Task: estimate the PBEsol result for Al5N4P (Imm2).
Answer: cell volume V (20 atoms) 238.6 Å³ and volume per atom 11.93 Å³

Task: estimate the PET-OMAD-S (machine-learned potential) result for ZnRhSi2 (P4/nmm).
Answer: cell volume (8 atoms) 114.3 Å³

Q: What does LDA give for LaYH6O6 (P-6)?
A: The volume of the unit cell is 122.6 Å³, the number of atoms in the cell is 14 and the volume per atom is 8.756 Å³.

Task: estimate the r2SCAN+rVV10 result for K2CuGa3Se6 (C2/c).
Answer: unit cell volume (Z = 8) 2475 Å³ and volume per atom 25.78 Å³